Calculations on Rh4HfMgSc2 (R-3m) with r2SCAN yield an unscreened plasma frequency of 3.81 eV, a root-mean-square Fermi velocity of 6.24 ×10⁵ m/s, a ρ_0 × λ of 22.8 ×10⁻¹⁶ Ω m², a min. plasma freq. of 3.69 eV, a maximum Drude plasma frequency of 3.87 eV and a resistivity scaling figure of merit ρλ for the best axis of 22.1 ×10⁻¹⁶ Ω m². Calculations on Fe3Mn2 (P4/mmm) with r2SCAN yield an unscreened plasma frequency of 2.61 eV, a root-mean-square Fermi velocity of 2.48 ×10⁵ m/s, a ρ_0 × λ of 23.2 ×10⁻¹⁶ Ω m², a min. plasma freq. of 2.40 eV, a maximum Drude plasma frequency of 2.71 eV and a resistivity scaling figure of merit ρλ for the best axis of 20.9 ×10⁻¹⁶ Ω m². With r²SCAN+rVV10, we obtain for AgCa2Sb2 (C2/m) an unscreened plasma frequency of 1.63 eV, a root-mean-square Fermi velocity of 5.89 ×10⁵ m/s, a ρ_0 × λ of 122 ×10⁻¹⁶ Ω m², a min. plasma freq. of 0.82 eV, a maximum Drude plasma frequency of 2.46 eV and a resistivity scaling figure of merit ρλ for the best axis of 58.1 ×10⁻¹⁶ Ω m². Calculations on ScMgZr2N (P4/mmm) with r2SCAN yield an unscreened plasma frequency of 3.76 eV, a root-mean-square Fermi velocity of 4.76 ×10⁵ m/s, a ρ_0 × λ of 16.7 ×10⁻¹⁶ Ω m², a min. plasma freq. of 3.71 eV, a maximum Drude plasma frequency of 3.84 eV and a resistivity scaling figure of merit ρλ for the best axis of 15.9 ×10⁻¹⁶ Ω m². Calculations on Ga2Zn2La2Sr (R-3m) with r2SCAN yield an unscreened plasma frequency of 1.77 eV, a root-mean-square Fermi velocity of 3.89 ×10⁵ m/s, a ρ_0 × λ of 63.7 ×10⁻¹⁶ Ω m², a min. plasma freq. of 1.36 eV, a maximum Drude plasma frequency of 1.94 eV and a resistivity scaling figure of merit ρλ for the best axis of 52.5 ×10⁻¹⁶ Ω m². With r²SCAN+rVV10, we obtain for Bi7La3 (Cmmm) an unscreened plasma frequency of 4.44 eV, a root-mean-square Fermi velocity of 6.74 ×10⁵ m/s, a ρ_0 × λ of 18.6 ×10⁻¹⁶ Ω m², a min. plasma freq. of 3.59 eV, a maximum Drude plasma frequency of 5.18 eV and a resistivity scaling figure of merit ρλ for the best axis of 14.5 ×10⁻¹⁶ Ω m². Calculations on Co2YAs2 (P4/nmm) with r2SCAN yield an unscreened plasma frequency of 3.98 eV, a root-mean-square Fermi velocity of 4.57 ×10⁵ m/s, a ρ_0 × λ of 15.0 ×10⁻¹⁶ Ω m², a min. plasma freq. of 2.44 eV, a maximum Drude plasma frequency of 4.56 eV and a resistivity scaling figure of merit ρλ for the best axis of 11.5 ×10⁻¹⁶ Ω m². With r²SCAN+rVV10, we obtain for LaY2Sb (Cmcm) an unscreened plasma frequency of 1.97 eV, a root-mean-square Fermi velocity of 2.66 ×10⁵ m/s, a ρ_0 × λ of 37.1 ×10⁻¹⁶ Ω m², a min. plasma freq. of 1.28 eV, a maximum Drude plasma frequency of 2.62 eV and a resistivity scaling figure of merit ρλ for the best axis of 22.6 ×10⁻¹⁶ Ω m². Calculations on Au2TiMg (Pmmm) with r2SCAN yield an unscreened plasma frequency of 5.12 eV, a root-mean-square Fermi velocity of 5.81 ×10⁵ m/s, a ρ_0 × λ of 11.9 ×10⁻¹⁶ Ω m², a min. plasma freq. of 4.11 eV, a maximum Drude plasma frequency of 5.72 eV and a resistivity scaling figure of merit ρλ for the best axis of 9.55 ×10⁻¹⁶ Ω m². With r2SCAN, we obtain for FeHf2Sb (P21/m) an unscreened plasma frequency of 2.19 eV, a root-mean-square Fermi velocity of 2.68 ×10⁵ m/s, a ρ_0 × λ of 30.1 ×10⁻¹⁶ Ω m², a min. plasma freq. of 1.56 eV, a maximum Drude plasma frequency of 2.75 eV and a resistivity scaling figure of merit ρλ for the best axis of 19.8 ×10⁻¹⁶ Ω m². Calculations on Al2ZnAg2 (C2/c) with r2SCAN yield an unscreened plasma frequency of 6.77 eV, a root-mean-square Fermi velocity of 11.2 ×10⁵ m/s, a ρ_0 × λ of 12.6 ×10⁻¹⁶ Ω m², a min. plasma freq. of 5.60 eV, a maximum Drude plasma frequency of 8.52 eV and a resistivity scaling figure of merit ρλ for the best axis of 8.38 ×10⁻¹⁶ Ω m². With r2SCAN, we obtain for InNi4Ca2Sb3 (P-4m2) an unscreened plasma frequency of 4.59 eV, a root-mean-square Fermi velocity of 5.42 ×10⁵ m/s, a ρ_0 × λ of 13.1 ×10⁻¹⁶ Ω m², a min. plasma freq. of 4.30 eV, a maximum Drude plasma frequency of 4.72 eV and a resistivity scaling figure of merit ρλ for the best axis of 11.9 ×10⁻¹⁶ Ω m². With r2SCAN, we obtain for GaPdNb (I4mm) an unscreened plasma frequency of 4.57 eV, a root-mean-square Fermi velocity of 5.49 ×10⁵ m/s, a ρ_0 × λ of 14.3 ×10⁻¹⁶ Ω m², a min. plasma freq. of 4.00 eV, a maximum Drude plasma frequency of 4.84 eV and a resistivity scaling figure of merit ρλ for the best axis of 11.9 ×10⁻¹⁶ Ω m². With r2SCAN, we obtain for La3MnFe8 (R3m) an unscreened plasma frequency of 2.16 eV, a root-mean-square Fermi velocity of 2.12 ×10⁵ m/s, a ρ_0 × λ of 26.5 ×10⁻¹⁶ Ω m², a min. plasma freq. of 1.67 eV, a maximum Drude plasma frequency of 2.37 eV and a resistivity scaling figure of merit ρλ for the best axis of 22.2 ×10⁻¹⁶ Ω m². Calculations on ZrAl (Pbcm) with r2SCAN yield an unscreened plasma frequency of 2.25 eV, a root-mean-square Fermi velocity of 2.65 ×10⁵ m/s, a ρ_0 × λ of 27.4 ×10⁻¹⁶ Ω m², a min. plasma freq. of 1.81 eV, a maximum Drude plasma frequency of 2.95 eV and a resistivity scaling figure of merit ρλ for the best axis of 16.7 ×10⁻¹⁶ Ω m². Calculations on In3Pd4Sc (I4/mmm) with r2SCAN yield an unscreened plasma frequency of 5.48 eV, a root-mean-square Fermi velocity of 7.75 ×10⁵ m/s, a ρ_0 × λ of 13.2 ×10⁻¹⁶ Ω m², a min. plasma freq. of 3.94 eV, a maximum Drude plasma frequency of 6.10 eV and a resistivity scaling figure of merit ρλ for the best axis of 11.0 ×10⁻¹⁶ Ω m².